Reported measurements

SnTe (cubic, Fm-3m, 8 atoms per cell) by measurement -> unit cell volume 249.8 Å³, or 31.23 Å³ per atom